- C15 ScAl₂ (Fd3̄m): DFT (LDA) conventional cell volume (Z = 8) 413.8 Å³
- In₂GaP₃ (I4̄m2): SevenNet-0 (machine-learned potential) conventional cell volume 293.2 Å³, number of atoms in the cell 12
- Hf₂Si (dihafnium silicide) (I4/mcm): PET-OMat-S (machine-learned potential) conventional cell volume 224.5 Å³, number of atoms in the cell 12
- Sc2Ir (Fd-3m): DFT-r2SCAN conventional cell volume (96 atoms) 1848 Å³, volume per atom 19.25 Å³
- Mo₇Se₂₀ (P3): r2SCAN+rVV10 conventional cell volume 685.5 Å³, number of atoms in the cell 27, volume per atom 25.39 Å³
- Mg₈Cu₂Ag (C2/m): DFT-r2SCAN conventional cell volume (Z = 2) 412.9 Å³
- Ag₂SnSeS₂ (Cmc2₁): r2SCAN+rVV10 conventional cell volume (Z = 4) 602.9 Å³
- AuBr (gold monobromide) (F4̄3m): DFT-PBEsol conventional cell volume (8 atoms) 226.8 Å³
- ilmenite-type zinc metasilicate (R3̄): DFT-r2SCAN conventional cell volume (hexagonal axes) 268.9 Å³, number of atoms in the cell 30
- L12 FePd3 (Pm-3m): DFT-r2SCAN conventional cell volume 57.51 Å³, number of atoms in the cell 4
- LuY₂N₃ (Imm2): AM05 conventional cell volume (12 atoms) 208.4 Å³, volume per atom 17.37 Å³
- K₂AuBr₃Cl (Amm2): DFT-r2SCAN conventional cell volume 461.8 Å³, number of formula units Z 2, volume per atom 32.98 Å³
- V2Rh (C2/m): DFT-r2SCAN conventional cell volume (Z = 4) 162.6 Å³
- phase III potassium nitrate: DFT-r2SCAN conventional cell volume (hexagonal axes) 226.3 Å³, number of formula units Z 3
- Ir2AlSi2 (P-3m1): DFT-PBEsol conventional cell volume 73.22 Å³, number of formula units Z 1
- Ca4SbS2Cl (I4/mmm): DFT-HSE06 conventional cell volume 419.7 Å³, number of formula units Z 2, volume per atom 26.23 Å³